First-principles data

1. BaZnO₂ [Pnma]: r2SCAN meta-GGA m_e* (DOS) 0.44 m_e, N_c at 300 K 7.3e+18 cm^-3, energy difference between the first and second conduction bands 0.66 eV, m_h 3.5 m_e, density-of-states mass m_d* for holes 7.7 m_e, effective density of states in the valence band at 300 K 5.3e+20 cm^-3